DFT results

Crystal, Symmetry, Method, Volume of the conventional unit cell (12 atoms) [Å³], Volume per atom [Å³]
Ti2As, "Pnma, No. 62", r2SCAN, 191.7, 15.98